Computed values

rhombohedral Co2 Mg4 Ni1 Zn1 (R-3m) was studied in r2SCAN (remark: another spin order may be lower), where its net moment equals 2.81 μB/formula unit.
Within r2SCAN, hexagonal Ag3 Pt13 (P-6m2) is found to have a net moment of 0.00 μB/formula unit.
hexagonal Ba4 Nb2 O9 (P6_3/m) was studied in r2SCANh, where its net moment equals 0.00 μB/formula unit.
Within r2SCAN+U, tetragonal Mg1 O2 V1 (P4/mmm) is found to have a net moment of 0.00 μB/formula unit.
monoclinic Mn1 Ni2 Se3 (P2_1/m) was studied in r2SCAN+rVV10, where its net moment equals 0.00 μB/formula unit.
orthorhombic Cd23 Hg8 Os1 Te32 (P222) was studied in r2SCAN+rVV10, where its net moment equals 0.00 μB/formula unit.
Within r2SCAN, MnCo6Ni6B (R-3) is found to have a net moment of 17.5 μB/formula unit.
orthorhombic Mo2 Tc1 U8 V1 (Imm2) was studied in r2SCAN+rVV10, where its net moment equals 0.00 μB/formula unit.